Calculations on InGaO3 (Cm, No. 8) with DFT (LDA) yield a cell volume (20 atoms) of 235.3 Å³. With r²SCAN+rVV10, we obtain for NbCr2ScS6 (R-3, No. 148) a unit cell volume (hexagonal axes) of 577.2 Å³ and a number of formula units Z of 3. Calculations on Hg2Zn2STe3 (R3m, No. 160) with DFT-PBEsol yield a unit-cell volume (hexagonal axes) of 691.8 Å³, a number of atoms in the cell of 24 and a volume per atom of 28.82 Å³. With WC, we obtain for Ir2RuGe (Fm-3m, No. 225) a cell volume of 230.1 Å³ and a number of formula units Z of 4. Calculations on CsYSe2 (R-3m) with DFT-r2SCAN yield a unit cell volume (hexagonal axes) of 391.7 Å³ and a number of atoms in the cell of 12. Calculations on GaInSSe (P3m1, No. 156) with PBE+D3(BJ) yield a volume of the unit cell of 201.2 Å³ and a number of atoms in the cell of 8. Calculations on Tl2Se (P-3m1) with DFT (LDA) (remark: doubtful: it relaxed to a cell whose proportions differ from the given one's by over 8%) yield a unit cell volume (Z = 1) of 88.41 Å³ and a volume per atom of 29.47 Å³. Calculations on Cu5In3O4 (C2/m, No. 12) with SevenNet-0 (machine-learned potential) yield a volume of the unit cell of 383.6 Å³ and a number of atoms in the cell of 24. Calculations on 21H-SiC (P3m1) with DFT-r2SCAN yield a volume of the unit cell (42 atoms) of 434.0 Å³. Calculations on NbGe (P213, No. 198) with r²SCAN-L yield a conventional cell volume (Z = 4) of 136.6 Å³ and a volume per atom of 17.08 Å³. With DFT-PBEsol, we obtain for InAlSb2 (R3m) a volume of the unit cell (hexagonal axes) of 382.5 Å³, a number of atoms in the cell of 12 and a volume per atom of 31.88 Å³. Calculations on MnGeTe3 (C2/m, No. 12) with DFT-r2SCAN yield a volume of the conventional unit cell (20 atoms) of 604.8 Å³. Calculations on Sn5Pt4 (P63/mmc, No. 194) with DFT-r2SCAN yield a cell volume V (18 atoms) of 379.1 Å³. Calculations on CuAu-ordered InGaP2 (P-4m2) with PBEsol+D3(BJ) yield a volume of the unit cell (4 atoms) of 89.07 Å³. Calculations on NdNiPt2Si (P4mm) with DFT-r2SCAN yield a unit cell volume of 85.00 Å³ and a number of formula units Z of 1. Calculations on ZrOSe (I-4m2, No. 119) with MACE-MPA-0 (machine-learned potential) yield a unit cell volume of 251.5 Å³, a number of formula units Z of 4 and a volume per atom of 20.96 Å³.